r²SCAN predicts that LaNiZnN (P4/nmm) has an unscreened free-electron (Drude) plasma energy of 3.53 eV, an unscreened plasma energy (minimum over polarisation directions) of 2.14 eV, a lowest plasmon frequency of 12.64 eV, a −ε1/ε2 at 633 nm of 0.07, a solar absorptance of an opaque sample of 51 % and a VLT (10 nm film) of 31 %.
GGA-PBEsol predicts that HfNb5 (Cmmm) (at 7.5 GPa) has a minimum optical phonon frequency ω_min at the Γ point (imaginary modes negative) of 92.76 cm-1.
r²SCAN predicts that TaCo2Cu (P4/mmm) has a worst-axis resistivity scaling figure of merit ρ0 × λ of 60.0 ×10⁻¹⁶ Ω m².
HSE predicts that Sr2WO5 (C2/c, No. 15) has an ε_inf of 3.88, a refractive index of 1.97, an optical birefringence of 0.054, a sub-bandgap reflectance of 0.107 and a high-frequency polarizability α∞ of 13.7 Å³ per formula unit.
r²SCAN predicts that Mg2Au2Zn (Immm) has an unscreened free-electron (Drude) plasma energy of 7.52 eV, an unscreened plasma energy (minimum over polarisation directions) of 6.44 eV, a lowest plasmon frequency of 7.89 eV, a −ε1/ε2 at 633 nm of 0.44, a solar absorptance of an opaque sample of 22 % and a VLT (10 nm film) of 26 %.
r²SCAN+D3(BJ) gives a 2D sheet of NbWSnS6 (Cm, No. 8) (1-layer) an energy of cleavage of 0.40 J m⁻².
r²SCAN with HSE06 band edges gives a-ZrO2 with a Hf3Pd metal gate (remark: a learned potential made the glass; doubtful) a hole injection barrier of 4.187 eV.
HSE predicts that GaVO4 (F-43m) (on the lattice of AlVO4) has a minimum optical phonon frequency ω_min at the Γ point (imaginary modes negative) of -155.6 cm-1.
HSE06 + spin-orbit coupling gives holes in Y2MgGe2 (P4/mbm) a Seebeck coefficient α for a doping density of 1e+18/cm³ at 300 K of 1 μV K⁻¹, a Seebeck coefficient α for a doping density of 1e+19/cm³ at 300 K of 1 μV K⁻¹, a Seebeck coefficient α for a doping density of 1e+20/cm³ at 300 K of 1 μV K⁻¹ and a Seebeck coefficient α for a doping density of 1e+21/cm³ at 300 K of 1 μV K⁻¹.
r²SCAN with HSE06 band edges gives a Zn-on-Sr antisite in SrZnAsF (P4/nmm, No. 129) an acceptor level (0/−1) above Ev of 0.90 eV, an acceptor level (0/−1) below Ec of 0.61 eV, a double acceptor level (−1/−2) above Ev of 1.12 eV and a double acceptor level (−1/−2) below Ec of 0.39 eV.
r²SCAN predicts that Mg2FePt9 (P4/mmm, No. 123) has a DOS at EF of 0.81 per eV per atom.
r²SCAN gives CdZn5O6 (P3m1, No. 156) an a-axis lattice constant of 3.275 Å, a lattice parameter c of 16.10 Å, a density ρ of 5.942 g/cm^3 and an average distance from each atom to its closest neighbor of 1.980 Å.
r²SCAN predicts that ScRh4In3 (I4/mmm, No. 139) has a Sc-3d N(EF) per eV per Sc atom of 0.26, a Rh-4d N(EF) per eV per Rh atom of 0.47, an In-5s N(EF) per eV per In atom of 0.015 and an In-5p N(EF) per eV per In atom of 0.23.
r²SCAN+rVV10 predicts that a-Al0.51Si0.49O0.93N0.54 (remark: a learned potential made the glass) has a density ρ of 2.94 g/cm^3.
r²SCAN+rVV10 gives a-In2O3-Al2O3-ZnO (molar ratio 74.8:12.1:13.1) (remark: a learned potential made the glass) a harmonic lattice specific heat CV at 100 K of 0.171 J/g·K, a harmonic lattice specific heat CV at 150 K of 0.250 J/g·K, a harmonic lattice specific heat CV at 200 K of 0.312 J/g·K, a harmonic lattice specific heat CV at 250 K of 0.356 J/g·K, a harmonic lattice specific heat CV at 300 K of 0.388 J/g·K and a harmonic lattice specific heat CV at 400 K of 0.428 J/g·K.
GGA-PBEsol gives a (100)-oriented Mg2TaN3 surface (Cmc21, No. 36) (15.2 Å thick layer) a surface ionization energy of 4.80 eV.